Computed values

Formula & Method & Remark & Result \\
\hline
a-Ge0.28Sb0.13Te0.53Se0.06 & r²SCAN with HSE06's shift & a learned potential made the glass; this method failed a lab check: Tauc gap, between like materials & computed Tauc gap 0.512 eV \\
a-As0.16Te0.06Se0.78 & r²SCAN with HSE06's shift & a learned potential made the glass; this method failed a lab check: Tauc gap, between like materials & computed Tauc gap 1.272 eV \\
a-Hf0.51Sr0.33La0.16O1.59 & r²SCAN with HSE06's shift & a learned potential made the glass & computed Tauc gap 5.343 eV; refractive index at 633 nm 1.953 \\
amorphous B51Si49 oxide & r²SCAN with HSE06's shift & a learned potential made the glass & computed Tauc gap 8.220 eV; refractive index at 633 nm 1.460 \\
a-Si0.55Y0.25Al0.2O1.775 & r²SCAN with HSE06's shift & a learned potential made the glass & computed Tauc gap 6.395 eV; refractive index at 633 nm 1.647 \\
a-Al0.79Si0.16Ti0.05O1.605 & r²SCAN with HSE06's shift & a learned potential made the glass & computed Tauc gap 4.255 eV; refractive index at 633 nm 1.693 \\
a-Ge0.17Sb0.39Te0.44 & r²SCAN with HSE06's shift & a learned potential made the glass; this method failed a lab check: Tauc gap, between like materials & computed Tauc gap 0.315 eV \\
a-Ge0.26Te0.39Se0.35 & r²SCAN with HSE06's shift & a learned potential made the glass; this method failed a lab check: Tauc gap, between like materials & computed Tauc gap 0.958 eV \\
a-Ge0.27Sb0.15Te0.29Se0.29 & r²SCAN with HSE06's shift & a learned potential made the glass; this method failed a lab check: Tauc gap, between like materials & computed Tauc gap 0.924 eV \\
a-Ta0.51Ti0.28Al0.16Nb0.05O2.2 & r²SCAN with HSE06's shift & a learned potential made the glass & computed Tauc gap 4.370 eV; refractive index at 633 nm 2.116 \\
a-Y0.94Hf0.06O1.53 & r²SCAN with HSE06's shift & a learned potential made the glass & computed Tauc gap 5.25 eV; refractive index at 633 nm 1.999 \\
amorphous Hf60Y22Al18 oxynitride with 20% N & r²SCAN with HSE06's shift & a learned potential made the glass & computed Tauc gap 3.955 eV; refractive index at 633 nm 2.140 \\